DFT results

| crystal | symmetry | method | result |
|---|---|---|---|
| trigonal ordered Ta$_{0.25}$Nb$_{0.75}$V$_2$ | P3m1 | r2SCAN meta-GGA | 11 component of the elastic stiffness tensor in Voigt notation 268 GPa; 12 component of the elastic stiffness tensor in Voigt notation 166 GPa; 13 component of the elastic stiffness tensor in Voigt notation 165 GPa; 33 component of the elastic stiffness tensor in Voigt notation 267 GPa; 44 component of the elastic stiffness tensor in Voigt notation 40.1 GPa; 14 component of the elastic stiffness tensor in Voigt notation -1.0 GPa |
| C5H4AgN2O6Re | P21/c | r²SCAN+rVV10 | 44 component of the elastic stiffness tensor in Voigt notation 1.9 GPa; 55 component of the elastic stiffness tensor in Voigt notation 8.7 GPa; 66 component of the elastic stiffness tensor in Voigt notation 10.8 GPa; 15 component of the elastic stiffness tensor in Voigt notation -4.4 GPa; 25 component of the elastic stiffness tensor in Voigt notation -1.1 GPa; 35 component of the elastic stiffness tensor in Voigt notation -17.6 GPa |
| monoclinic BaIrSn | C2/m | r2SCAN meta-GGA | 46 component of the elastic stiffness tensor in Voigt notation 8.2 GPa |
| marcasite-type OsTe$_2$ | - | r2SCAN meta-GGA | 11 component of the elastic stiffness tensor in Voigt notation 197 GPa; 12 component of the elastic stiffness tensor in Voigt notation 67.6 GPa; 13 component of the elastic stiffness tensor in Voigt notation 95.2 GPa; 22 component of the elastic stiffness tensor in Voigt notation 289 GPa; 23 component of the elastic stiffness tensor in Voigt notation 55.9 GPa; 33 component of the elastic stiffness tensor in Voigt notation 248 GPa |
| C4N5S3 | P-1 | r²SCAN+rVV10 | 11 component of the elastic stiffness tensor in Voigt notation 21.2 GPa; 12 component of the elastic stiffness tensor in Voigt notation 12.3 GPa; 13 component of the elastic stiffness tensor in Voigt notation 13.7 GPa; 22 component of the elastic stiffness tensor in Voigt notation 48.6 GPa; 23 component of the elastic stiffness tensor in Voigt notation 3.5 GPa; 33 component of the elastic stiffness tensor in Voigt notation 32.6 GPa |
| rhombohedral CuScOS | R$\bar{3}$m | r2SCAN meta-GGA | 11 component of the elastic stiffness tensor in Voigt notation 201 GPa; 12 component of the elastic stiffness tensor in Voigt notation 107 GPa; 13 component of the elastic stiffness tensor in Voigt notation 92.1 GPa; 33 component of the elastic stiffness tensor in Voigt notation 218 GPa; 44 component of the elastic stiffness tensor in Voigt notation 71.3 GPa; 14 component of the elastic stiffness tensor in Voigt notation -6.7 GPa |
| monoclinic Ag$_2$SnTe$_3$ | Cc | r²SCAN+rVV10 | 11 component of the elastic stiffness tensor in Voigt notation 56.6 GPa; 12 component of the elastic stiffness tensor in Voigt notation 29.5 GPa; 13 component of the elastic stiffness tensor in Voigt notation 27.0 GPa; 22 component of the elastic stiffness tensor in Voigt notation 65.1 GPa; 23 component of the elastic stiffness tensor in Voigt notation 30.3 GPa; 33 component of the elastic stiffness tensor in Voigt notation 63.3 GPa |
| Ca(OH)2 | C2/c | r2SCAN meta-GGA | 11 component of the elastic stiffness tensor in Voigt notation 85.7 GPa; 12 component of the elastic stiffness tensor in Voigt notation 43.1 GPa; 13 component of the elastic stiffness tensor in Voigt notation 37.7 GPa; 22 component of the elastic stiffness tensor in Voigt notation 106 GPa; 23 component of the elastic stiffness tensor in Voigt notation 30.3 GPa; 33 component of the elastic stiffness tensor in Voigt notation 95.6 GPa |